DFT results

1. hexagonal BaNiO₃ (101̄0)/cubic MgAl₂O₄ (111) interface: r2SCAN+rVV10 work of separation 2.32 J/m², shortest distance across 1.83 Å, interface dipole -0.87 eV